We ran hybrid DFT (HSE06) on trigonal Zn3MnS4 (P3m1) and found that its largest atomic moment is 4.26 μB, its magnetisation is 0.00 T and its lead of parallel spins over the best other order is -88 meV per magnetic atom.
We ran DFT (r2SCAN) on orthorhombic Cu2BeO4 (Pnma) and found that its largest atomic moment is 0.98 μB, its magnetisation is 0.00 T and its lead of parallel spins over the best other order is -66 meV per magnetic atom.
When tetragonal Fe2AuAs (P4/mmm) is calculated with r2SCAN+rVV10, the largest atomic moment is 3.04 μB, the magnetisation is 0.00 T, the size of the spin polarisation at Fermi level is 0.00 % and the lead of parallel spins over the best other order is -15 meV per magnetic atom.
When rhombohedral GaCr(BO3)2 (R-3) is calculated with r2SCAN+U, the largest atomic moment is 2.48 μB, the magnetisation is 0.41 T and the lead of parallel spins over the best other order is 1 meV per magnetic atom.
When cubic VFe2Be (Fm-3m) is calculated with DFT (r2SCAN), the largest atomic moment is 0.87 μB, the magnetisation is 0.28 T and the size of the spin polarisation at Fermi level is 94 %.
We ran r2SCANh on tetragonal GeV3O9 (P4/ncc) and found that its largest atomic moment is 0.67 μB, its magnetisation is 0.00 T and its lead of parallel spins over the best other order is -3 meV per magnetic atom.
When monoclinic MnFe3F10 (C2/m) is calculated with r2SCAN+U, the largest atomic moment is 4.13 μB, the magnetisation is 0.00 T and the lead of parallel spins over the best other order is -81 meV per magnetic atom.
When tetragonal Mn2Pd5I (P-4m2) is calculated with DFT (r2SCAN), the largest atomic moment is 4.23 μB, the magnetisation is 0.01 T, the size of the spin polarisation at Fermi level is 15 % and the lead of parallel spins over the best other order is -44 meV per magnetic atom.
When MgFeAl2 (Cmcm) is calculated with DFT (r2SCAN), the largest atomic moment is 1.99 μB, the magnetisation is 0.00 T, the size of the spin polarisation at Fermi level is 0.00 % and the lead of parallel spins over the best other order is -92.6 meV per magnetic atom.
We ran DFT (r2SCAN) on cubic strontium manganite and found that its largest atomic moment is 2.39 μB, its magnetisation is 0.00 T and its lead of parallel spins over the best other order is -107 meV per magnetic atom. Experimentally, it has an ordered moment of 2.6 μB (cubic perovskite, for Mn).
When tetragonal Cs3CoBr5 (I4/mcm) is calculated with r2SCAN+U (remark: the magnetic order is undecided), the largest atomic moment is 2.60 μB, the magnetisation is 0.10 T and the lead of parallel spins over the best other order is 0.0 meV per magnetic atom.
When FeGaSi (Fddd) is calculated with DFT (r2SCAN), the largest atomic moment is 1.50 μB, the magnetisation is 0.41 T, the size of the spin polarisation at Fermi level is 34 % and the lead of parallel spins over the best other order is 9 meV per magnetic atom.
We ran r2SCAN+rVV10 on tetragonal Ca8Y (I4/mmm) and found that its largest atomic moment is 0.58 μB, its magnetisation is 0.00 T, its size of the spin polarisation at Fermi level is 0.00 % and its lead of parallel spins over the best other order is -29 meV per magnetic atom.
We ran r2SCAN+rVV10 on monoclinic Ag2Ta2Se5 (P2_1/c) (remark: the magnetic order is undecided) and found that its largest atomic moment is 0.39 μB, its magnetisation is 0.09 T, its size of the spin polarisation at Fermi level is 30 % and its lead of parallel spins over the best other order is 0.0 meV per magnetic atom.
When monoclinic FeSc2RuTe6 (Pm) is calculated with r2SCAN+rVV10, the largest atomic moment is 3.04 μB, the magnetisation is 0.00 T, the size of the spin polarisation at Fermi level is 0.00 % and the lead of parallel spins over the best other order is -29 meV per magnetic atom.
When tetragonal VTe4 (P4/mcc) is calculated with r2SCAN+rVV10, the largest atomic moment is 1.83 μB, the magnetisation is 0.00 T and the lead of parallel spins over the best other order is -58 meV per magnetic atom.